Computed values

Sc2MgAg2 in P4/mbm by DFT-r2SCAN => CIE 1976 lightness 81, redness (a*) 0.00, CIELAB b* 4, CIELAB chroma C* 4
Au₂Y in Cmcm by DFT-r2SCAN => CIE 1976 lightness 83, redness (a*) 0.00, CIELAB b* 19, CIELAB chroma C* 19
Gd₂Zn₁₇ in R-3m by DFT-r2SCAN => CIE 1976 lightness 82, redness (a*) 0.00, CIELAB b* -3, CIELAB chroma C* 3
GeP₃Y₄ in Pm-3m by DFT-r2SCAN => CIE 1976 lightness 62, redness (a*) 1, CIELAB b* 2, CIELAB chroma C* 2
PPtSn in P2₁/c by DFT-r2SCAN => CIE 1976 lightness 76, redness (a*) 0.00, CIELAB b* -2, CIELAB chroma C* 2
Al₂MgSrZn₂ in P-3m1 by DFT-r2SCAN => CIE 1976 lightness 85, redness (a*) -1, CIELAB b* -2, CIELAB chroma C* 2
ScNi9Ge2 in P4/mmm by DFT-r2SCAN => CIE 1976 lightness 83, redness (a*) 0.00, CIELAB b* 9, CIELAB chroma C* 9
CuPd5Te8 in F-43m by r2SCAN+rVV10 => CIE 1976 lightness 82, redness (a*) -7, CIELAB b* -1, CIELAB chroma C* 7